Calculated properties

According to r²SCAN, CaB$_{5}$O$_{7}$F$_{3}$ in Cmc2$_{1}$ has a shear modulus G of 40.8 GPa, a modulus of elasticity in tension of 95.7 GPa, a Poisson's ratio ν of 0.17, a calculated density of 2.65 g/cc, a bulk modulus under hydrostatic loading of 46.0 GPa and a universal anisotropy index (5G_V/G$_{R}$ + K$_{V}$/K$_{R}$ − 6) of 2.8. According to r2SCAN shifted to the HSE06 gap, Ge$_{2}$O$_{3}$F$_{2}$ in P$\bar{1}$ has a static refractive index n(0) of 1.80, a high-frequency relative permittivity of 3.22, a n(589 nm) of 1.82, an optical anisotropy Δn in the long-wavelength limit of 0.095, a birefringence at 589 nm of 0.098 and a constringence of 45. According to r²SCAN, Na$_{3}$BiCr$_{2}$S$_{6}$ in C2/m has a conduction-band effective mass at 8° from [101] of 0.90 m_0, a b-axis electron effective mass of 1.4 m_0 and a conduction-band effective mass at 12° from [10$\bar{1}$] of 5.9 m_0. According to r²SCAN, V$_{2}$Cr$_{3}$Si$_{3}$ in Ibam (remark: metallic, and in good metals electrons carry most of the heat) has a bulk modulus divided by modulus of rigidity of 1.05, a P-wave velocity V$_{P}$ of 7.00 km/s, a v$_{t}$ of 4.53 km/s, a mean sound speed of 4.97 km/s, a Debye temp. of 635 K and a lower limit of lattice thermal conductivity of 1.6 W m⁻¹ K⁻¹. At the PBEsol+U level, the (10-10) surface of CsVI3 in P63/mmc (6.9 Å film) (remark: not the ground state) shows a total magnetic moment per atom of 0.60 Bohr magnetons per atom. According to r2SCAN with spin–orbit coupling, holes in Li$_{5}$AlS$_{4}$ in P2$_{1}$/m has a Seebeck coefficient at 900 K and a carrier concentration of 1e+18 cm⁻³ of 733 μV/K, a Seebeck coefficient at 900 K and a carrier concentration of 1e+19 cm⁻³ of 535 μV/K, a Seebeck coefficient at 900 K and a carrier concentration of 1e+20 cm⁻³ of 340 μV/K and a Seebeck coefficient at 900 K and a carrier concentration of 1e+21 cm⁻³ of 170 μV/K. At the r2SCAN+rVV10 level, GaTe in P-3m1 shows a calculated density of 5.38 g/cc, a decomposition energy (negative if stable) of 9 meV per atom and a cohesion energy of 3.18 eV atom⁻¹. As measured, GaTe (monoclinic, C2/m) has a density of 5.44 g/cm³. At the r2SCAN+rVV10 level, ordered In$_{0.5}$Ga$_{0.5}$As in I$\bar{4}$2d shows a compressive thermal stress along a per unit temperature rise in a fixed cell at 300 K of 1.2 MPa/K, a ∂P$_{b}$/∂T at constant strain at 300 K of 1.2 MPa/K and a thermal pressure coefficient along the c axis at 300 K of 1.1 MPa/K. According to r²SCAN, ScInF₆ in R-3 has a largest principal value of the r2SCAN BTE lattice thermal conductivity tensor at 300 K of 3.95 W m⁻¹ K⁻¹. According to r2SCAN+U, Cd(VO)$_{2}$(PO$_{4}$)$_{2}$ in P2$_{1}$/c has a mean Bader effective charge Q$_{B}$ of Cd of 1.45 e, a mean Bader effective charge Q$_{B}$ of V of 2.21 e, a mean Bader effective charge Q$_{B}$ of P of 3.89 e and a mean Bader effective charge Q$_{B}$ of O of -1.36 e. According to r2SCAN with spin–orbit coupling, holes in AgAsSe$_{3}$F$_{6}$ in C2/m has a Seebeck coefficient at 600 K and a carrier concentration of 1e+18 cm⁻³ of 745 μV/K, a Seebeck coefficient at 600 K and a carrier concentration of 1e+19 cm⁻³ of 547 μV/K, a Seebeck coefficient at 600 K and a carrier concentration of 1e+20 cm⁻³ of 349 μV/K and a Seebeck coefficient at 600 K and a carrier concentration of 1e+21 cm⁻³ of 161 μV/K. At the r²SCAN level, the (121) surface of Er$_{3}$Ag$_{4}$Sn$_{4}$ in Immm (remark: on (121), N next to Er, H to Er and Sn) shows a dissociation barrier of adsorbed NH$_{3}$ (r2SCAN) of 1.28 eV, a final-state energy for NH$_{3}$ dissociation onto adjacent sites (r2SCAN) of -0.33 eV and a r2SCAN saddle-point energy for NH$_{3}$ dissociation of -0.066 eV. According to r²SCAN, SrCoN in Pnma has a site-projected magnetic moment of Co of 1.53 μ_B and a site-projected magnetic moment of N of 0.20 μ_B. At the r²SCAN level, NH₄LuP₂O₇ in P2₁/c, monoclinic shows an EFG V$_{zz}$ (N) of 0.53 ×10²¹ V/m², an EFG asymmetry parameter η at the N site of 0.41, an absolute value of the nuclear quadrupole coupling constant of nitrogen of 0.261 MHz, a max. NQR freq. (N) of 0.222 MHz, an EFG V$_{zz}$ (Lu) of 7.52 ×10²¹ V/m² and an EFG asymmetry parameter η at the Lu site of 0.60. At the r²SCAN level, CaLaPd$_{2}$As$_{2}$ in P$\bar{3}$m1 (-0.75% biaxial strain in the (0001) plane) shows an a of 4.280 Å, a c-axis lattice parameter of 8.210 Å, a calculated density of 6.905 g/cc, a mean nearest-neighbor separation of 2.710 Å, a minimum first-shell coordination distance d$_{min}$ of Ca of 3.166 Å and a longest Ca–neighbour distance in the first coordination sphere of 3.221 Å. According to Boltzmann equation in r2SCAN+U, with Ra's mass set to 39, RaNiO$_{3}$ in P6$_{3}$/mmc (temperature: 300, mass of: Ra, mass: 39.0) has a directionally averaged κ$_{L}$ at 300 K from the r2SCAN+U phonon BTE with one element's mass altered of 17.21 W m⁻¹ K⁻¹, a lattice thermal conductivity along the most conductive direction at 300 K from the Boltzmann transport equation (r2SCAN+U, atomic mass of one element changed) of 39.99 W m⁻¹ K⁻¹, a smallest principal value of the lattice thermal conductivity tensor at 300 K from the Boltzmann transport equation with r²SCAN+U and a modified mass for one element of 5.82 W m⁻¹ K⁻¹, a max/min anisotropy of κ$_{lat}$ at 300 K from the r2SCAN+U phonon BTE with mass substitution on one element of 6.87, a r2SCAN+U BTE mean phonon thermal conductivity κ$_{ph}$ at 300 K with no isotope disorder and the mass of one element substituted of 17.94 W m⁻¹ K⁻¹ and an average phonon linewidth-to-frequency ratio at 300 K from the r2SCAN+U Boltzmann transport equation with the mass of one element modified of 1.05 %. According to r²SCAN, Pd6Au2Zn in C2/m (remark: metallic, and in good metals electrons carry most of the heat) has a bulk modulus divided by modulus of rigidity of 3.72, a P-wave velocity V$_{P}$ of 4.20 km/s, a v$_{t}$ of 1.87 km/s, a mean sound speed of 2.11 km/s, a Debye temp. of 253 K and a lower limit of lattice thermal conductivity of 0.72 W m⁻¹ K⁻¹. According to r²SCAN, NaInSi$_{2}$O$_{6}$ in C2/c (remark: without LO-TO splitting) has a top zone-centre optical mode of 1045 1/cm. At the GGA-PBEsol level, MgZnHg$_{4}$Se$_{4}$Te$_{2}$ in Cm shows a minimum optical phonon frequency ω$_{min}$ at the Γ point (imaginary modes negative) of 22.15 1/cm. According to r²SCAN, Sc$_{5}$PtAg$_{4}$ in P4/mmm has a K$_{0}$ of 98 GPa. According to GGA-PBEsol, ZrTaV2Ge2 in P4mm has a near-Fermi-level density of states (DOS, window half-width ≈ 0.4 eV) of 0.501 states/eV per atom. According to r2SCAN+DMFT at 600 K with a fixed double counting, paramagnetic, Mn3ZnC in Pm-3m has a DMFT bandgap E$_{g}$ in the PM phase of 0.0 eV, a largest DMFT instantaneous on-site magnetic moment (z component) of 2.82 μ_B and a largest long-lived local moment along one axis in paramagnetic DMFT of 2.24 μ_B. At the HSEsol level, Co$_{4}$PdNi in P$\bar{6}$m2 shows a total magnetic moment per atom of 1.50 Bohr magnetons per atom. According to r²SCAN, LiH$_{2}$AsO$_{4}$ in Pna2$_{1}$ (at 300 K) has a wavenumber below which modes carry 50% of the heat in a polycrystal with 100 nm grains of 43 1/cm and a wavenumber below which modes carry 90% of the heat in a polycrystal with 100 nm grains of 296 1/cm.